DFT results

DFT-r2SCAN gives CaGaNbO5 (C2/c) a hydrostatic pressure coefficient of the energy gap of 10.5 meV/GPa, a computed hydrostatic deformation potential of the gap (dE_g/dlnV) of -1.07 eV and an incompressibility K of 101 GPa.